First-principles data

Crystal & Symmetry & Theory & Surface V_O formation energy [eV] \\
\hline
Gd4 Mo4 O11 & Pbam, No. 55 & r2SCAN+U & 4.79 \\